Computed values

KW₆Te₈ (R-3, no. 148) by r2SCAN -> net moment per formula unit 0.00 μB
Fe₃Co₃Pt₂Ni₂ (Pm, no. 6) by PBEsol (remark: another spin order may be lower) -> net moment per formula unit 15.49 μB
Ag₆MgF₁₂ (R-3, no. 148) by r2SCAN -> net moment per formula unit 4.00 μB
Ni2RuZnN (P4/mmm) by r2SCAN -> net moment per formula unit 0.27 μB
MnCo3 (R-3m) by PBE -> net moment per formula unit 7.98 μB
CsGd₂Ru₈Si₄As₄ (P4/mmm, no. 123) by r2SCAN (remark: the magnetic order is undecided) -> net moment per formula unit 0.00 μB
BaCaSn (Pnma, no. 62) by r2SCAN -> net moment per formula unit 0.00 μB
K₃Pd(CN)₃ (P-62m, no. 189) by r2SCAN -> net moment per formula unit 0.00 μB
La₃FeSnO₈ (Cmcm, no. 63) by PBE+U (remark: another spin order may be lower) -> net moment per formula unit 5.00 μB
GdYGaHf₃N₃ (C2/m, no. 12) by r2SCAN -> net moment per formula unit 0.00 μB
europous sulfate (EuSO₄) (P2₁/c, no. 14) by r2SCAN (remark: the magnetic order is undecided) -> net moment per formula unit 7.00 μB
Sr₂MnP₂ (Cmc2₁, no. 36) by r2SCAN -> net moment per formula unit 0.00 μB
Na₄CdNiO₃ (P4/mmm, no. 123) by r2SCAN -> net moment per formula unit 0.00 μB
PaUC₂ (R-3m, no. 166) by r2SCAN -> net moment per formula unit 0.00 μB
Ca₄UON₄ (I4/m, no. 87) by r2SCAN -> net moment per formula unit 0.00 μB
scheelite-type rubidium pertechnetate (I4₁/a, no. 88) by r2SCAN -> net moment per formula unit 0.00 μB